Simulation summary

At the r²SCAN+SOC level, electrons in SrYCuTe2Se (Cmcm) (remark: The undoped crystal's own electrons and holes change the coefficient by 10 μV/K or more up to 10¹⁸ per cm³ at 900 K, and the second set's often at heavier doping and lower temperature too. Those values hang on the gap, and on giving electrons and holes the same relaxation time. r2SCAN usually makes a gap too narrow. HSE06 gives these bands a gap of 1.10 eV) shows a S (300 K, doping 1e+18 cm⁻³) of -417 μV/K, a S (300 K, doping 1e+19 cm⁻³) of -225 μV/K and a S (300 K, doping 1e+20 cm⁻³) of -76 μV/K. According to r²SCAN+SOC, holes in zircon-type SmAsO₄ has a S (300 K, doping 1e+18 cm⁻³) of 779 μV/K, a S (300 K, doping 1e+19 cm⁻³) of 581 μV/K, a S (300 K, doping 1e+20 cm⁻³) of 383 μV/K and a S (300 K, doping 1e+21 cm⁻³) of 188 μV/K. At the r²SCAN+SOC level, electrons in YNbO₄ (P2/c) shows a S (300 K, doping 1e+18 cm⁻³) of -653 μV/K, a S (300 K, doping 1e+19 cm⁻³) of -456 μV/K, a S (300 K, doping 1e+20 cm⁻³) of -262 μV/K and a S (300 K, doping 1e+21 cm⁻³) of -97 μV/K. At the HSE06+SOC level, holes in CuSc5S8 (F-43m) shows a S (300 K, doping 1e+18 cm⁻³) of 672 μV/K, a S (300 K, doping 1e+19 cm⁻³) of 473 μV/K, a S (300 K, doping 1e+20 cm⁻³) of 277 μV/K and a S (300 K, doping 1e+21 cm⁻³) of 99 μV/K. According to r²SCAN+SOC, holes in Ca₃SiO₅ (P6₃mc) has a S (300 K, doping 1e+18 cm⁻³) of 703 μV/K, a S (300 K, doping 1e+19 cm⁻³) of 505 μV/K, a S (300 K, doping 1e+20 cm⁻³) of 304 μV/K and a S (300 K, doping 1e+21 cm⁻³) of 91 μV/K. According to r²SCAN+SOC, holes in BaTaSbO₆ (P-31c) has a S (300 K, doping 1e+18 cm⁻³) of 626 μV/K, a S (300 K, doping 1e+19 cm⁻³) of 430 μV/K, a S (300 K, doping 1e+20 cm⁻³) of 251 μV/K and a S (300 K, doping 1e+21 cm⁻³) of 113 μV/K. According to HSE06+SOC, holes in Y(SeO4)F (C2/m) (remark: The holes are so heavy that they may hop rather than move in bands, which the calculation assumes) has a S (300 K, doping 1e+18 cm⁻³) of 790 μV/K, a S (300 K, doping 1e+19 cm⁻³) of 591 μV/K, a S (300 K, doping 1e+20 cm⁻³) of 393 μV/K and a S (300 K, doping 1e+21 cm⁻³) of 190 μV/K. At the r²SCAN+SOC level, electrons in CuSnIrS4 (Imma) (remark: The undoped crystal's own electrons and holes change the coefficient by 10 μV/K or more up to 10¹⁸ per cm³ at 900 K, and the second set's often at heavier doping and lower temperature too. Those values hang on the gap, and on giving electrons and holes the same relaxation time. r2SCAN usually makes a gap too narrow. HSE06 gives these bands a gap of 1.54 eV) shows a S (300 K, doping 1e+18 cm⁻³) of -401 μV/K, a S (300 K, doping 1e+19 cm⁻³) of -211 μV/K, a S (300 K, doping 1e+20 cm⁻³) of -72 μV/K and a S (300 K, doping 1e+21 cm⁻³) of -46 μV/K. According to HSE06+SOC, electrons in Sr₆TeSe₃S₂ (C2/m) has a S (300 K, doping 1e+18 cm⁻³) of -484 μV/K, a S (300 K, doping 1e+19 cm⁻³) of -289 μV/K, a S (300 K, doping 1e+20 cm⁻³) of -119 μV/K and a S (300 K, doping 1e+21 cm⁻³) of -25 μV/K. According to r²SCAN+SOC, holes in Ba2CuO2Cl (R-3m) (remark: The holes are so heavy that they may hop rather than move in bands, which the calculation assumes) has a S (300 K, doping 1e+18 cm⁻³) of 835 μV/K, a S (300 K, doping 1e+19 cm⁻³) of 636 μV/K, a S (300 K, doping 1e+20 cm⁻³) of 438 μV/K and a S (300 K, doping 1e+21 cm⁻³) of 238 μV/K. At the r²SCAN+SOC level, holes in Nb₂PdS₅ (C2/m) (remark: The undoped crystal's own electrons and holes change the coefficient by 10 μV/K or more up to 10²¹ per cm³ at 300 K, up to 10²¹ at 600 K and up to 10²¹ at 900 K, and the second set's often at heavier doping and lower temperature too. Those values, of which some even have their sign reversed, hang on the overlap, and on giving electrons and holes the same relaxation time. r2SCAN can close a real gap. HSE06 gives these bands no gap) shows a S (300 K, doping 1e+18 cm⁻³) of 9 μV/K, a S (300 K, doping 1e+19 cm⁻³) of 9 μV/K, a S (300 K, doping 1e+20 cm⁻³) of 12 μV/K and a S (300 K, doping 1e+21 cm⁻³) of 20 μV/K. According to HSE06+SOC, holes in Na₃BO₃ (P2₁/c) (remark: The holes are so heavy that they may hop rather than move in bands, which the calculation assumes) has a S (300 K, doping 1e+18 cm⁻³) of 761 μV/K, a S (300 K, doping 1e+19 cm⁻³) of 562 μV/K, a S (300 K, doping 1e+20 cm⁻³) of 365 μV/K and a S (300 K, doping 1e+21 cm⁻³) of 173 μV/K. According to r²SCAN+SOC, holes in ZnMoO₄ (C2/c) has a S (300 K, doping 1e+18 cm⁻³) of 649 μV/K, a S (300 K, doping 1e+19 cm⁻³) of 451 μV/K, a S (300 K, doping 1e+20 cm⁻³) of 259 μV/K and a S (300 K, doping 1e+21 cm⁻³) of 111 μV/K. At the r²SCAN+SOC level, holes in Rb2Se2 (P-62m) (remark: The undoped crystal's own electrons and holes change the coefficient by 10 μV/K or more up to 10¹⁹ per cm³ at 900 K, and the second set's often at heavier doping and lower temperature too. Those values hang on the gap, and on giving electrons and holes the same relaxation time. r2SCAN usually makes a gap too narrow. HSE06 gives these bands a gap of 1.74 eV) shows a S (300 K, doping 1e+18 cm⁻³) of 629 μV/K, a S (300 K, doping 1e+19 cm⁻³) of 432 μV/K, a S (300 K, doping 1e+20 cm⁻³) of 243 μV/K and a S (300 K, doping 1e+21 cm⁻³) of 108 μV/K. At the HSE06+SOC level, electrons in HfSiSe (P4/nmm) shows a S (300 K, doping 1e+18 cm⁻³) of -3 μV/K, a S (300 K, doping 1e+19 cm⁻³) of -3 μV/K and a S (300 K, doping 1e+20 cm⁻³) of -3 μV/K. At the HSE06+SOC level, electrons in MgHgCd₂Se₄ (I-42m) shows a S (300 K, doping 1e+18 cm⁻³) of -236 μV/K, a S (300 K, doping 1e+19 cm⁻³) of -84 μV/K and a S (300 K, doping 1e+20 cm⁻³) of -23 μV/K. According to r²SCAN+SOC, holes in Ag3SbS4 (I-42m) (remark: The undoped crystal's own electrons and holes change the coefficient by 10 μV/K or more up to 10¹⁹ per cm³ at 600 K and up to 10¹⁹ at 900 K, and the second set's often at heavier doping and lower temperature too. Those values, of which some even have their sign reversed, hang on the gap, and on giving electrons and holes the same relaxation time. r2SCAN usually makes a gap too narrow. HSE06 gives these bands a gap of 1.16 eV) has a S (300 K, doping 1e+18 cm⁻³) of 623 μV/K, a S (300 K, doping 1e+19 cm⁻³) of 428 μV/K, a S (300 K, doping 1e+20 cm⁻³) of 250 μV/K and a S (300 K, doping 1e+21 cm⁻³) of 103 μV/K. According to HSE06+SOC, holes in CaAgBiF6 (P42nm) (remark: The holes are so heavy that they may hop rather than move in bands, which the calculation assumes) has a S (300 K, doping 1e+18 cm⁻³) of 788 μV/K, a S (300 K, doping 1e+19 cm⁻³) of 590 μV/K, a S (300 K, doping 1e+20 cm⁻³) of 392 μV/K and a S (300 K, doping 1e+21 cm⁻³) of 195 μV/K. According to r²SCAN+SOC, holes in Rb₃Au₃Sb₂ (R-3m) (remark: The undoped crystal's own electrons and holes change the coefficient by 10 μV/K or more up to 10¹⁸ per cm³ at 900 K, and the second set's often at heavier doping and lower temperature too. Those values hang on the gap, and on giving electrons and holes the same relaxation time. r2SCAN usually makes a gap too narrow. HSE06 gives these bands a gap of 1.46 eV) has a S (300 K, doping 1e+18 cm⁻³) of 613 μV/K, a S (300 K, doping 1e+19 cm⁻³) of 415 μV/K, a S (300 K, doping 1e+20 cm⁻³) of 221 μV/K and a S (300 K, doping 1e+21 cm⁻³) of 54 μV/K. At the r²SCAN+SOC level, electrons in Y₂TiMoO₈ (I-4) shows a S (300 K, doping 1e+18 cm⁻³) of -699 μV/K, a S (300 K, doping 1e+19 cm⁻³) of -501 μV/K, a S (300 K, doping 1e+20 cm⁻³) of -303 μV/K and a S (300 K, doping 1e+21 cm⁻³) of -118 μV/K. At the r²SCAN+SOC level, electrons in BaSrCaSeO6 (F-43m) shows a S (300 K, doping 1e+18 cm⁻³) of -415 μV/K, a S (300 K, doping 1e+19 cm⁻³) of -224 μV/K, a S (300 K, doping 1e+20 cm⁻³) of -76 μV/K and a S (300 K, doping 1e+21 cm⁻³) of -51 μV/K. At the r²SCAN+SOC level, holes in SiOF₂ (Pnna) (remark: The holes are so heavy that they may hop rather than move in bands, which the calculation assumes) shows a S (300 K, doping 1e+18 cm⁻³) of 777 μV/K, a S (300 K, doping 1e+19 cm⁻³) of 578 μV/K, a S (300 K, doping 1e+20 cm⁻³) of 381 μV/K and a S (300 K, doping 1e+21 cm⁻³) of 190 μV/K. According to HSE06+SOC, electrons in tetragonal LaBiOS₂ has a S (300 K, doping 1e+18 cm⁻³) of -478 μV/K, a S (300 K, doping 1e+19 cm⁻³) of -280 μV/K and a S (300 K, doping 1e+20 cm⁻³) of -94 μV/K. According to r²SCAN+SOC, electrons in BiCuS₂ (Pnma) (remark: The undoped crystal's own electrons and holes change the coefficient by 10 μV/K or more up to 10¹⁸ per cm³ at 600 K and up to 10²⁰ at 900 K, and the second set's often at heavier doping and lower temperature too. Those values hang on the gap, and on giving electrons and holes the same relaxation time. r2SCAN usually makes a gap too narrow) has a S (300 K, doping 1e+18 cm⁻³) of -542 μV/K, a S (300 K, doping 1e+19 cm⁻³) of -350 μV/K, a S (300 K, doping 1e+20 cm⁻³) of -194 μV/K and a S (300 K, doping 1e+21 cm⁻³) of -87 μV/K. At the r²SCAN+SOC level, electrons in clinopyroxene CaZnGe₂O₆ (C2/c) shows a S (300 K, doping 1e+18 cm⁻³) of -362 μV/K, a S (300 K, doping 1e+19 cm⁻³) of -176 μV/K and a S (300 K, doping 1e+20 cm⁻³) of -51 μV/K. At the r²SCAN+SOC level, electrons in RbPO₂F₂ (Pnma) shows a S (300 K, doping 1e+18 cm⁻³) of -414 μV/K, a S (300 K, doping 1e+19 cm⁻³) of -223 μV/K and a S (300 K, doping 1e+20 cm⁻³) of -74 μV/K. At the HSE06+SOC level, holes in Sc₂S₃ (P-1) shows a S (300 K, doping 1e+18 cm⁻³) of 493 μV/K, a S (300 K, doping 1e+19 cm⁻³) of 301 μV/K, a S (300 K, doping 1e+20 cm⁻³) of 138 μV/K and a S (300 K, doping 1e+21 cm⁻³) of 41 μV/K. At the HSE06+SOC level, holes in natrite (Na₂CO₃) shows a S (300 K, doping 1e+18 cm⁻³) of 688 μV/K, a S (300 K, doping 1e+19 cm⁻³) of 490 μV/K, a S (300 K, doping 1e+20 cm⁻³) of 294 μV/K and a S (300 K, doping 1e+21 cm⁻³) of 119 μV/K. According to r²SCAN+SOC, electrons in Mg₂ZrO₄ (C2/m) has a S (300 K, doping 1e+18 cm⁻³) of -502 μV/K, a S (300 K, doping 1e+19 cm⁻³) of -307 μV/K, a S (300 K, doping 1e+20 cm⁻³) of -137 μV/K and a S (300 K, doping 1e+21 cm⁻³) of -58 μV/K. At the HSE06+SOC level, electrons in AlTaO₄ (Pnc2) shows a S (300 K, doping 1e+18 cm⁻³) of -758 μV/K, a S (300 K, doping 1e+19 cm⁻³) of -560 μV/K, a S (300 K, doping 1e+20 cm⁻³) of -363 μV/K and a S (300 K, doping 1e+21 cm⁻³) of -173 μV/K. According to r²SCAN+SOC, electrons in Sc(IO3)3 (R-3) has a S (300 K, doping 1e+18 cm⁻³) of -707 μV/K, a S (300 K, doping 1e+19 cm⁻³) of -509 μV/K, a S (300 K, doping 1e+20 cm⁻³) of -312 μV/K and a S (300 K, doping 1e+21 cm⁻³) of -120 μV/K. According to HSE06+SOC, electrons in Cd₄TeSeS₂ (I-42m) has a S (300 K, doping 1e+18 cm⁻³) of -241 μV/K, a S (300 K, doping 1e+19 cm⁻³) of -86 μV/K and a S (300 K, doping 1e+20 cm⁻³) of -24 μV/K.